[r2SCAN shifted to the HSE06 gap + spin-orbit coupling] ordered Fr2K0.5Li0.5GaF6 in R-3m: photon energy at which the direct absorption coefficient reaches 1 μm⁻¹ = 8.04 eV, theoretical E_onset − Eg = 0.13 eV, photon energy at which the direct absorption coefficient reaches 10 μm⁻¹ = 8.87 eV, linear absorption coefficient (direct transitions, 589 nm) = 0.00 per μm, theoretical maximum power conversion efficiency of a 0.5 μm thick solar cell from direct absorption = 0.0 %
[r2SCAN shifted to the HSE06 gap] LiSr2ReN4 in P21/m: photon energy at which the direct absorption coefficient reaches 1 μm⁻¹ = 3.27 eV, theoretical E_onset − Eg = 0.41 eV, photon energy at which the direct absorption coefficient reaches 10 μm⁻¹ = 3.97 eV, linear absorption coefficient (direct transitions, 589 nm) = 0.00 per μm, theoretical maximum power conversion efficiency of a 0.5 μm thick solar cell from direct absorption = 2.4 %
[r2SCAN shifted to the HSE06 gap + spin-orbit coupling] FrIF2 in R-3m: photon energy at which the direct absorption coefficient reaches 1 μm⁻¹ = 5.71 eV, theoretical E_onset − Eg = 2.04 eV, photon energy at which the direct absorption coefficient reaches 10 μm⁻¹ = 6.60 eV, linear absorption coefficient (direct transitions, 589 nm) = 0.00 per μm, theoretical maximum power conversion efficiency of a 0.5 μm thick solar cell from direct absorption = 0.0 %
[r2SCAN+rVV10 shifted to the HSE06 gap] C2H8AuClN4S2 in C2/c: photon energy at which the direct absorption coefficient reaches 1 μm⁻¹ = 3.95 eV, theoretical E_onset − Eg = 0.00 eV, photon energy at which the direct absorption coefficient reaches 10 μm⁻¹ = 3.98 eV, linear absorption coefficient (direct transitions, 589 nm) = 0.00 per μm, theoretical maximum power conversion efficiency of a 0.5 μm thick solar cell from direct absorption = 0.0 %
[r2SCAN+rVV10 shifted to the HSE06 gap] RaHgO2 in R-3m: photon energy at which the direct absorption coefficient reaches 1 μm⁻¹ = 3.97 eV, theoretical E_onset − Eg = 0.33 eV, photon energy at which the direct absorption coefficient reaches 10 μm⁻¹ = 4.40 eV, linear absorption coefficient (direct transitions, 589 nm) = 0.00 per μm, theoretical maximum power conversion efficiency of a 0.5 μm thick solar cell from direct absorption = 0.0 %
[r2SCAN shifted to the HSE06 gap] HoSbO4 in P21/c (remark: 4f levels left out): photon energy at which the direct absorption coefficient reaches 1 μm⁻¹ = 4.48 eV, theoretical E_onset − Eg = 0.17 eV, photon energy at which the direct absorption coefficient reaches 10 μm⁻¹ = 5.20 eV, linear absorption coefficient (direct transitions, 589 nm) = 0.00 per μm, theoretical maximum power conversion efficiency of a 0.5 μm thick solar cell from direct absorption = 0.0 %
[r2SCAN shifted to the HSE06 gap] olivine-type LiLuSiO4: photon energy at which the direct absorption coefficient reaches 1 μm⁻¹ = 7.06 eV, theoretical E_onset − Eg = 0.45 eV, photon energy at which the direct absorption coefficient reaches 10 μm⁻¹ = 8.13 eV, linear absorption coefficient (direct transitions, 589 nm) = 0.00 per μm, theoretical maximum power conversion efficiency of a 0.5 μm thick solar cell from direct absorption = 0.0 %
[r2SCAN+rVV10 shifted to the HSE06 gap] C10H11F4N3O6 in C2: photon energy at which the direct absorption coefficient reaches 1 μm⁻¹ = 5.85 eV, theoretical E_onset − Eg = 0.12 eV, photon energy at which the direct absorption coefficient reaches 10 μm⁻¹ = 6.12 eV, linear absorption coefficient (direct transitions, 589 nm) = 0.00 per μm, theoretical maximum power conversion efficiency of a 0.5 μm thick solar cell from direct absorption = 0.0 %
[r2SCAN+U+rVV10 shifted to the HSE06 gap] Rb2NiMnCl6 in R-3m: photon energy at which the direct absorption coefficient reaches 1 μm⁻¹ = 3.47 eV, theoretical E_onset − Eg = 0.04 eV, photon energy at which the direct absorption coefficient reaches 10 μm⁻¹ = 3.78 eV, linear absorption coefficient (direct transitions, 589 nm) = 0.00 per μm, theoretical maximum power conversion efficiency of a 0.5 μm thick solar cell from direct absorption = 1.4 %
[r2SCAN+rVV10 shifted to the HSE06 gap] GeO2N in Pm: photon energy at which the direct absorption coefficient reaches 1 μm⁻¹ = 5.82 eV, theoretical E_onset − Eg = 0.35 eV, photon energy at which the direct absorption coefficient reaches 10 μm⁻¹ = 6.17 eV, linear absorption coefficient (direct transitions, 589 nm) = 0.00 per μm, theoretical maximum power conversion efficiency of a 0.5 μm thick solar cell from direct absorption = 0.0 %
[r2SCAN+rVV10 shifted to the HSE06 gap] Rb3AgMg2Cl8 in P-3m1: photon energy at which the direct absorption coefficient reaches 1 μm⁻¹ = 6.14 eV, theoretical E_onset − Eg = 1.05 eV, photon energy at which the direct absorption coefficient reaches 10 μm⁻¹ = 7.02 eV, linear absorption coefficient (direct transitions, 589 nm) = 0.00 per μm, theoretical maximum power conversion efficiency of a 0.5 μm thick solar cell from direct absorption = 0.0 %
[r2SCAN shifted to the HSE06 gap] Na5CaH7 in Cmcm: photon energy at which the direct absorption coefficient reaches 1 μm⁻¹ = 4.91 eV, theoretical E_onset − Eg = 0.72 eV, photon energy at which the direct absorption coefficient reaches 10 μm⁻¹ = 5.45 eV, linear absorption coefficient (direct transitions, 589 nm) = 0.00 per μm, theoretical maximum power conversion efficiency of a 0.5 μm thick solar cell from direct absorption = 0.0 %
[r2SCAN+U shifted to the HSE06 gap] Zn2Al3CrO8 in R-3m: photon energy at which the direct absorption coefficient reaches 1 μm⁻¹ = 5.89 eV, theoretical E_onset − Eg = 0.59 eV, photon energy at which the direct absorption coefficient reaches 10 μm⁻¹ = 6.53 eV, linear absorption coefficient (direct transitions, 589 nm) = 0.00 per μm, theoretical maximum power conversion efficiency of a 0.5 μm thick solar cell from direct absorption = 0.0 %
[r2SCAN+rVV10 shifted to the HSE06 gap] C24H34O2S2 in P-1: photon energy at which the direct absorption coefficient reaches 1 μm⁻¹ = 3.86 eV, theoretical E_onset − Eg = 0.07 eV, photon energy at which the direct absorption coefficient reaches 10 μm⁻¹ = 3.91 eV, linear absorption coefficient (direct transitions, 589 nm) = 0.00 per μm, theoretical maximum power conversion efficiency of a 0.5 μm thick solar cell from direct absorption = 0.1 %
[r2SCAN+rVV10 shifted to the HSE06 gap] K2GeSe2S in C2/m: photon energy at which the direct absorption coefficient reaches 1 μm⁻¹ = 3.15 eV, theoretical E_onset − Eg = 0.38 eV, photon energy at which the direct absorption coefficient reaches 10 μm⁻¹ = 3.83 eV, linear absorption coefficient (direct transitions, 589 nm) = 0.00 per μm, theoretical maximum power conversion efficiency of a 0.5 μm thick solar cell from direct absorption = 2.6 %
[r2SCAN+rVV10 shifted to the HSE06 gap] Cs2Ge3Br8 in C2/m: photon energy at which the direct absorption coefficient reaches 1 μm⁻¹ = 3.75 eV, theoretical E_onset − Eg = 0.32 eV, photon energy at which the direct absorption coefficient reaches 10 μm⁻¹ = 4.02 eV, linear absorption coefficient (direct transitions, 589 nm) = 0.00 per μm, theoretical maximum power conversion efficiency of a 0.5 μm thick solar cell from direct absorption = 0.6 %